DFT results

## monoclinic La2SiO5, La 3d core level, reference: fcc lanthanum, in space group 225
DFT (r2SCAN) results
core-level shift in the initial-state approximation: -3.45 eV